Calculated properties

Compound  Space group  Method  Remark  Result
CSnTi₂ MAX phase  P6₃/mmc, hexagonal  vdW-DF3-opt2  -  unit-cell volume (8 atoms) 118.0 Å³
tetragonal Al₃CrNi₁₂  P4/mmm, tetragonal  DFT-r2SCAN  -  unit-cell volume (16 atoms) 174.9 Å³
cubic SSnTe  F4̄3m, cubic  DFT-PBEsol  -  unit-cell volume 1341 Å³; number of atoms in the cell 48
Ba2TcO4  I4/mmm  DFT-PBEsol  -  unit-cell volume (14 atoms) 206.6 Å³
MnCu5  Amm2  DFT-PBEsol  not the ground state  unit-cell volume 139.8 Å³; number of formula units Z 2
Mg3RhGa2  Immm  DFT-r2SCAN  -  unit-cell volume 214.2 Å³; number of atoms in the cell 12
orthorhombic FeGaNiO₄  Imma, orthorhombic  DFT-PBE  -  unit-cell volume 292.0 Å³; number of formula units Z 4
orthorhombic CNVW  Pmm2, orthorhombic  DFT-PBE  -  unit-cell volume 38.73 Å³; number of formula units Z 1
Si2CGe  Fmm2  HSE12s  -  unit-cell volume 259.1 Å³; number of formula units Z 4
Cu2Sb-type MnAlGe  P4/nmm  DFT-PBEsol  -  unit-cell volume 86.28 Å³; number of atoms in the cell 6
tetragonal Hf₈N₅  P4̄m2, tetragonal  DFT-r2SCAN  -  unit-cell volume 185.0 Å³; number of atoms in the cell 13
tetragonal AlGaNP  P4̄m2, tetragonal  DFT-r2SCAN  -  unit-cell volume 121.0 Å³; number of formula units Z 2
hexagonal CGaZr₂  P6₃/mmc, hexagonal  SevenNet-0 (machine-learned potential)  -  unit-cell volume (8 atoms) 139.2 Å³; volume per atom 17.40 Å³
GaSb  -  rSCAN  -  unit-cell volume 230.6 Å³; number of atoms in the cell 8; volume per atom 28.83 Å³
rhombohedral PdSe  R3̄m, rhombohedral  r²SCAN+rVV10  -  unit-cell volume (hexagonal axes, Z = 6) 232.0 Å³; volume per atom 19.33 Å³
rhombohedral CsO₃Ta  R3m, rhombohedral  DFT-r2SCAN  -  unit-cell volume (hexagonal axes) 221.4 Å³; number of atoms in the cell 15; volume per atom 14.76 Å³
tetragonal B₂CCuNiY  I4̄m2, tetragonal  DFT (LDA)  -  unit-cell volume (12 atoms) 127.5 Å³
rhombohedral AgCu₃Ni  R3m, rhombohedral  DFT-HSE06  doubtful  unit-cell volume (hexagonal axes, Z = 3) 198.3 Å³; volume per atom 13.22 Å³
hexagonal Rh₂Si  P6̄2m, hexagonal  DFT-r2SCAN  -  unit-cell volume (9 atoms) 121.1 Å³
tetragonal Cu₂Se₂Tl  I4/mmm, tetragonal  PET-OMat-S (machine-learned potential)  -  unit-cell volume (10 atoms) 215.2 Å³; volume per atom 21.52 Å³
tetragonal MgN₂SrZn  I4mm, tetragonal  PET-OMat-S (machine-learned potential)  -  unit-cell volume (10 atoms) 166.0 Å³
monoclinic InN₆Sc₃Y₂  Cm, monoclinic  DFT-PBEsol  -  unit-cell volume 299.4 Å³; number of formula units Z 2; volume per atom 12.48 Å³
cubic CuRuSnZn  F4̄3m, cubic  DFT-r2SCAN  -  unit-cell volume (16 atoms) 237.6 Å³
triclinic AuBr₇PbSn  P1, triclinic  PET-MAD-S 1.6 (machine-learned potential)  -  unit-cell volume (Z = 1) 322.3 Å³
hexagonal CoGa₃Sc₃Sn₂  P6̄2m, hexagonal  MACE-MPA-0 (machine-learned potential)  -  unit-cell volume 174.1 Å³; number of formula units Z 1
orthorhombic SSeSnSr  Pmm2, orthorhombic  DFT-r2SCAN  -  unit-cell volume (Z = 1) 114.2 Å³
rhombohedral CMgN₂  R3̄m, rhombohedral  DFT-r2SCAN  -  unit-cell volume (hexagonal axes) 130.3 Å³; number of atoms in the cell 12
NiAs-type TeTi  -  DFT-PBEsol  -  unit-cell volume (Z = 2) 81.48 Å³; volume per atom 20.37 Å³
rhombohedral ReSTe  R3m, rhombohedral  optB88-vdW  -  unit-cell volume (hexagonal axes) 194.4 Å³; number of atoms in the cell 9; volume per atom 21.60 Å³
K4NaAg3O4  I-42m  DFT-r2SCAN  -  unit-cell volume 405.6 Å³; number of formula units Z 2
L21 AlFe₂Mn  -  OFR2  -  unit-cell volume 176.2 Å³; number of atoms in the cell 16
hexagonal B₅InN₆  P6̄m2, hexagonal  PBE+D3(BJ)  -  unit-cell volume 135.3 Å³; number of formula units Z 1